{"compound": "Cs2TlAlF6", "space_group": "Fm-3m", "method": "r2SCAN", "average volume per atom [A^3/atom]": 18.5}
{"compound": "VWN2", "space_group": "P-62m", "method": "PET-OMAD-S (machine-learned potential)", "average volume per atom [A^3/atom]": 9.3}